Computed values

crystal	symmetry	method	result
ZnCdMg2Te2Se2	Pmm2	DFT-PBEsol	unit-cell volume 229.9 Å³; number of atoms in the cell 8
BiAlS	C2/m	r2SCAN+D3(BJ)	unit-cell volume 325.4 Å³; number of formula units Z 4; volume per atom 27.12 Å³
Ag3CuNi2	Amm2	DFT-PBE	unit-cell volume 174.8 Å³; number of formula units Z 2
ordered Sn1.5Ge1.5N4	Imm2	SevenNet-l3i5+D3(BJ) (machine-learned potential)	unit-cell volume 329.7 Å³; number of atoms in the cell 28
Ta2Se5	Cmmm	optB86b-vdW	unit-cell volume 394.4 Å³; number of formula units Z 2
NbAlCaSrO6	F-43m	DFT-PBEsol	unit-cell volume 458.6 Å³; number of formula units Z 4
Mg2PbHg4Se7	R3m	DFT-r2SCAN	unit-cell volume (hexagonal axes, 42 atoms) 1256 Å³
1T-PtS2	-	r2SCAN+D3(BJ)	unit-cell volume 55.60 Å³; number of atoms in the cell 3; volume per atom 18.53 Å³